DFT results

| Compound | Symmetry | Functional | Result |
|---|---|---|---|
| CdRb$_{2}$CsF$_{6}$ | P$\bar{1}$ | r2SCAN meta-GGA | magnetic polarization J 0.054 T; spin polarisation at the Fermi level -100 % |
| Hf$_{4}$EuLa$_{3}$O$_{14}$ | R$\bar{3}$m | r2SCAN meta-GGA | magnetic polarization J 0.23 T |
| GdSb5O12 | R-3m | r2SCAN meta-GGA | magnetic polarization J 0.33 T |
| C$_{18}$H$_{20}$MnN$_{4}$O$_{8}$ | P$\bar{1}$ | r²SCAN+rVV10 | magnetic polarization J 0.13 T |
| Cr$_{2}$NaCs$_{3}$Br$_{9}$ | P$\bar{3}$m1 | r²SCAN+U+rVV10 | magnetic polarization J 0.18 T |
| AuYCa$_{2}$ | P4mm | r2SCAN meta-GGA | magnetic polarization J 0.038 T; spin polarisation at the Fermi level 41 % |
| Y5Ir2Ga | I4/mcm | r2SCAN meta-GGA | magnetic polarization J 0.028 T; spin polarisation at the Fermi level 11 % |
| Ba$_{6}$Sb$_{2}$NSe | P2$_{1}$/c | r²SCAN+rVV10 | magnetic polarization J 0.030 T; spin polarisation at the Fermi level 89 % |
| AlVB | Cmcm | r2SCAN meta-GGA | magnetic polarization J 0.085 T; spin polarisation at the Fermi level -30 % |
| IrPdMnO$_{6}$ | P$\bar{3}$1c | r²SCAN+U | magnetic polarization J 0.24 T; spin polarisation at the Fermi level 100 % |
| Fe4NiPt | Pmmm | r2SCAN meta-GGA | magnetic polarization J 2.02 T; spin polarisation at the Fermi level -56 % |
| Ba3CaSn2O9 | P-3m1 | r2SCAN meta-GGA | magnetic polarization J 0.10 T; spin polarisation at the Fermi level -100 % |
| SnCdEu | P6$_{3}$mc | r2SCAN meta-GGA | magnetic polarization J 0.99 T; spin polarisation at the Fermi level 75 % |
| Cu$_{4}$Pd$_{5}$Co | P4/mmm | r2SCAN meta-GGA | magnetic polarization J 0.24 T; spin polarisation at the Fermi level -49 % |
| NiCoMn$_{2}$ | P4/mmm | r2SCAN meta-GGA | magnetic polarization J 2.20 T; spin polarisation at the Fermi level 80 % |
| UIn$_{2}$PbCl$_{8}$ | P2/m | r²SCAN+rVV10 | magnetic polarization J 0.063 T |
| NiMoAs | Pnma | r2SCAN meta-GGA | magnetic polarization J 0.24 T; spin polarisation at the Fermi level 8 % |
| SrCoPH | P4/nmm | r2SCAN meta-GGA | magnetic polarization J 0.098 T; spin polarisation at the Fermi level 35 % |
| Y$_{3}$SbS | Cmcm | r²SCAN+rVV10 | magnetic polarization J 0.043 T; spin polarisation at the Fermi level 24 % |
| ZnCr$_{3}$S$_{6}$O$_{24}$ | R3 | r²SCAN+U | magnetic polarization J 0.22 T; spin polarisation at the Fermi level 100 % |
| Nb2Ni3Ga | P63/mmc | r2SCAN meta-GGA | magnetic polarization J 0.38 T; spin polarisation at the Fermi level 42 % |
| Np$_{3}$PtRb$_{2}$O$_{12}$ | R$\bar{3}$m | r²SCAN+U | magnetic polarization J 0.037 T |
| SnPt$_{3}$Rh$_{2}$ | Fddd | r2SCAN meta-GGA | magnetic polarization J 0.22 T; spin polarisation at the Fermi level -28 % |
| Ce$_{4}$Sb$_{3}$ | I$\bar{4}$3d | r²SCAN+rVV10 | magnetic polarization J 0.37 T; spin polarisation at the Fermi level 71 % |